At the r2SCAN level, Ca3SiO (Pnma) shows a C<sub>V</sub>,m at 50 K of 23.0 J/(mol K), a C<sub>V</sub>,m at 100 K of 62.0 J/(mol K), a C<sub>V</sub>,m at 200 K of 99.5 J/(mol K), a C<sub>V</sub>,m at 298 K of 112.0 J/(mol K), a C<sub>V</sub>,m at 600 K of 121.5 J/(mol K) and a C<sub>V</sub>,m at 1000 K of 123.5 J/(mol K). According to r2SCAN, CdGaAsS (#160) has a C<sub>V</sub>,m at 50 K of 30.8 J/(mol K), a C<sub>V</sub>,m at 100 K of 59.6 J/(mol K), a C<sub>V</sub>,m at 200 K of 85.2 J/(mol K), a C<sub>V</sub>,m at 298 K of 92.4 J/(mol K), a C<sub>V</sub>,m at 600 K of 98.0 J/(mol K) and a C<sub>V</sub>,m at 1000 K of 99.2 J/(mol K). At the r2SCAN level, Heusler Rh<sub>2</sub>CuSn (#225) shows a C<sub>V</sub>,m at 50 K of 27.6 J/(mol K), a C<sub>V</sub>,m at 100 K of 65.6 J/(mol K), a C<sub>V</sub>,m at 200 K of 89.2 J/(mol K), a C<sub>V</sub>,m at 298 K of 94.8 J/(mol K), a C<sub>V</sub>,m at 600 K of 98.4 J/(mol K) and a C<sub>V</sub>,m at 1000 K of 99.2 J/(mol K). According to r2SCAN, AgBiSCl<sub>2</sub> (#63) has a C<sub>V</sub>,m at 50 K of 55.5 J/(mol K), a C<sub>V</sub>,m at 100 K of 90.0 J/(mol K), a C<sub>V</sub>,m at 200 K of 112.5 J/(mol K), a C<sub>V</sub>,m at 298 K of 119.0 J/(mol K), a C<sub>V</sub>,m at 600 K of 123.0 J/(mol K) and a C<sub>V</sub>,m at 1000 K of 124.0 J/(mol K). According to r2SCAN+rVV10, BiInTe (Pnma) has a C<sub>V</sub>,m at 50 K of 42.9 J/(mol K), a C<sub>V</sub>,m at 100 K of 62.7 J/(mol K), a C<sub>V</sub>,m at 200 K of 71.4 J/(mol K), a C<sub>V</sub>,m at 298 K of 73.2 J/(mol K), a C<sub>V</sub>,m at 600 K of 74.4 J/(mol K) and a C<sub>V</sub>,m at 1000 K of 74.7 J/(mol K). According to r2SCAN+rVV10, 1T-PtSe2 (P-3m1) has a C<sub>V</sub>,m at 50 K of 19.8 J/(mol K), a C<sub>V</sub>,m at 100 K of 47.1 J/(mol K), a C<sub>V</sub>,m at 200 K of 65.7 J/(mol K), a C<sub>V</sub>,m at 298 K of 70.5 J/(mol K), a C<sub>V</sub>,m at 600 K of 73.8 J/(mol K) and a C<sub>V</sub>,m at 1000 K of 74.4 J/(mol K). According to r2SCAN, TmAl3 (Pm-3m) has a C<sub>V</sub>,m at 50 K of 16.8 J/(mol K), a C<sub>V</sub>,m at 100 K of 50.4 J/(mol K), a C<sub>V</sub>,m at 200 K of 81.6 J/(mol K), a C<sub>V</sub>,m at 298 K of 90.8 J/(mol K), a C<sub>V</sub>,m at 600 K of 97.6 J/(mol K) and a C<sub>V</sub>,m at 1000 K of 98.8 J/(mol K). In experiments on ZnS (phase not stated), the heat capacity is 45.6 J/(mol K) (296 K, CVD, standard grade). At the r2SCAN level, 15R-ZnS (R3m) shows a C<sub>V</sub>,m at 50 K of 11.6 J/(mol K), a C<sub>V</sub>,m at 100 K of 25.4 J/(mol K), a C<sub>V</sub>,m at 200 K of 40.0 J/(mol K), a C<sub>V</sub>,m at 298 K of 45.0 J/(mol K), a C<sub>V</sub>,m at 600 K of 48.6 J/(mol K) and a C<sub>V</sub>,m at 1000 K of 49.4 J/(mol K).